Simulation summary

Calculations on the Ge1 Pd1 Ti1(11-21) surface in P-62m (outermost layer 2 Ge, subsurface 2 Ti) with r2SCAN yield a vacuum work function of 4.52 eV.

Calculations on Al7 Mn5 Sc1 in Imm2 with r2SCAN yield a ΔHf of -0.30 eV per atom.

With r2SCAN, we obtain for Ge_i⁰ in Ge3 Ni4 Sn1 Y2 in P-4m2 (30-atom host supercell) a density of states within about 0.4 eV of the Fermi energy of 0.500 states/eV per atom.

With r2SCAN, we obtain for the In2 Sc3 Se6(010) surface in C2/m (t_film = 17.3 Å) an E_surf of 0.74 J m-2.

Calculations on Fe1 Ga1 Rh1 Zr1 in F-43m (pressurized to 9 GPa) with r2SCAN yield an a-axis lattice constant of 6.065 Å, a ρ of 9.517 g/cm^3, a nearest-neighbor distance averaged over all atoms of 2.626 Å, a minimum first-shell coordination distance d_min of Fe of 2.626 Å, a longest Fe–neighbour distance in the first coordination sphere of 2.626 Å and a volumetric strain of -4.165 %.

Calculations on CsCuF6 in R-3m with r2SCAN yield a mean Bader effective charge QB of Cs of 0.99 e, a mean Bader effective charge QB of Cu of 1.93 e and a mean Bader effective charge QB of F of -0.49 e.

Calculations on Eu1 F6 La1 Na1 in P3 with r2SCAN shifted to the HSE06 gap yield a static refractive index n(0) of 1.57, an electronic part of the relative permittivity (εel) of 2.47, a real refractive index (589 nm) of 1.60, a double refraction at long wavelengths of 0.009, a refractive-index anisotropy at 589 nm of 0.018 and a V-number of 17.

Calculations on beta-platinum dioxide with r2SCAN yield an energy above the convex hull of 0.0 meV atom⁻¹, an atomization energy per atom of 4.41 eV per atom, a ρ of 11.73 g/cm^3 and a heat of formation with spin-orbit effects included of -0.652 eV per atom. Experimentally, PtO2 (P-3m1) has a density of 10.2 g/cm³. Experimentally, PtO2 (phase not stated) has a formation enthalpy of -134 kJ/mol, or -0.464 eV/atom (298 K).

With r2SCAN, we obtain for In3 O4 in P-3 a magnetic moment of 0.00 μB per atom.

With r2SCAN, we obtain for Ba1 F1 O2 in Cm a Vzz at the Ba nucleus of 9.97 ×10²¹ V/m², a quadrupole asymmetry parameter for barium of 0.11, an unsigned quadrupole coupling constant (QCC) of Ba of 56.9 MHz, a highest ν_NQR(Ba) of 28.5 MHz, a Vzz at the F nucleus of -0.88 ×10²¹ V/m² and a quadrupole asymmetry parameter for fluorine of 0.69.

With r2SCAN, we obtain for Ir7 Mg4 Si6 in Im-3m a compression modulus of 189 GPa.

Calculations on Au4 Ba2 Bi1 Ge3 in P-4m2 with r2SCAN yield a width of the hyperbolic frequency range of 0.00 eV and an average interband contribution to Im(ε) in the 800–2500 nm range of 30.

With r2SCAN+rVV10, we obtain for Cs4 I5 Tl1 in I4 a ΔHf of -1.54 eV per atom.

With r2SCAN with HSE06 band edges, we obtain for Cu vacancy in NdCuS2 in P21/c (in the growth that favours it most) an E_form (EF at midgap) of -0.22 eV.

With r2SCAN+rVV10, we obtain for In1 La3 S6 in Cmc21 a C44 of 21.7 GPa, a C55 of 19.3 GPa and a C66 of 20.2 GPa.

With r2SCAN, we obtain for Co2 Hf1 Zr2 in P4/mbm a real part of the dielectric function at 633 nm of -1.7 and a dielectric loss factor ε″ at 633 nm wavelength of 24.

Calculations on C15H11Cl2NOS in P-1 with r2SCAN+rVV10 yield a mean Bader effective charge QB of C of 0.14 e, a mean Bader effective charge QB of H of 0.08 e, a mean Bader effective charge QB of O of -1.23 e, a mean Bader effective charge QB of N of -1.27 e, a mean Bader effective charge QB of S of 0.03 e and a mean Bader effective charge QB of Cl of -0.26 e.

Calculations on Bi1 Cl5 Li1 Tl1 in C2/c with r2SCAN+rVV10 yield a Vzz at the Li nucleus of 0.035 ×10²¹ V/m², a quadrupole asymmetry parameter for lithium of 0.95, an unsigned quadrupole coupling constant (QCC) of Li of 0.034 MHz, a highest ν_NQR(Li) of 0.019 MHz, a Vzz at the Tl nucleus of 12.5 ×10²¹ V/m² and a quadrupole asymmetry parameter for thallium of 0.50.

Calculations on Ce6 Nb1 O12 in R-3 with HSE06 yield a computed energy gap for one spin direction of 5.16 eV.

Calculations on Nb2 O8 Ti1 Zn1 in P2 (temperature: 300) with r2SCAN yield a lattice thermal conductivity along the most conductive direction at 300 K (BTE, r2SCAN) of 4.97 W m⁻¹ K⁻¹, a mean κ_lat at 300 K with no phonon–isotope scattering (r2SCAN phonon BTE) of 4.02 W m⁻¹ K⁻¹, a relative weight of four-phonon processes in the scattering of heat-conducting phonons at 300 K (r2SCAN Boltzmann transport) of 8.1 %, a Λ50 at 300 K (phonon BTE, r2SCAN) of 20.6 nm, a phononic thermal conductivity κph parallel to the crystallographic a axis at 300 K from the BTE at the r2SCAN level of 4.53 W m⁻¹ K⁻¹ and a κL along b at 300 K (r2SCAN, phonon BTE) of 2.53 W m⁻¹ K⁻¹.

Calculations on Cd4Zn2Se2TeS3 in P1 with r2SCAN yield an average volume per atom of 25.8 Å³/atom.

With r2SCAN+rVV10, we obtain for Cs1 Fe2 Se3 in Cmcm (T = 300 K) a heat-carrier mean free path (median) of 9.1 nm, a median heat-carrier speed of 1.4 km s⁻¹ and a thermal-conductivity-weighted median phonon lifetime of 6.7 ps.

Calculations on Cs1 Na1 Te2 Zn1 in C2/c with r2SCAN+rVV10 yield a ΔHf of -0.97 eV per atom.

With r2SCAN, we obtain for Ca2 O3 Zn1 in Immm a ΔHf of -2.60 eV per atom.

With r2SCAN+U, we obtain for Mo2 O6 W1 in P42/mnm a magnetic moment of 0.00 μB per atom.

With r2SCAN+rVV10, we obtain for Mn1 Ru1 Se2 in P-4m2 (remark: without LO-TO splitting) a highest phonon wavenumber at q = 0 (without LO–TO splitting) of 282 cm⁻¹.

With r2SCAN, we obtain for In1 Nb6 Si1 in Pm-3 a L* (CIELAB colour) of 79, a CIE 1976 a* coordinate of 0.00, a CIE b* of 2 and a C* of 3.

With r2SCAN, we obtain for Mg3(BO3)(OH)3 in P63/m an electronic part of the relative permittivity (εel) of 2.62, a lattice contribution to the static dielectric constant of 5.39, a RI of 1.62, a birefringence δ of 0.029, an electronic zero-frequency reflectivity R(0) of 0.056 and an αel of 9.26 Å³ per formula unit.

Calculations on the Co1 Cu1 La2 Mg4(102) surface in Amm2 (outermost layer half a plane of La, subsurface Mg) with r2SCAN yield a vacuum work function of 3.11 eV.

With r2SCAN, we obtain for Ga5 Ir1 in I4/mcm a bare intraband plasma frequency ħω_p of 3.46 eV, a lowest of the three principal unscreened plasma energies of 3.29 eV, a lowest plasmon energy of 15.81 eV, a solar-weighted absorptance of an optically thick sample of 47 %, a luminous transmittance of a 10 nm thick film of 17 % and a width of the hyperbolic frequency range of 0.00 eV.

With r2SCAN, we obtain for Al1 Ca1 Pd2 in P63/mmc a G of 32.6 GPa, a Young's modulus of 83.8 GPa, a Poisson's ratio of 0.28, a ρ of 5.97 g/cm^3, a modulus of hydrostatic compression of 59.8 GPa and an AU of 0.37.

With r2SCAN, we obtain for the La1 Mg2 Ni9(10-14) surface in R-3m a vacuum work function of 3.90 eV.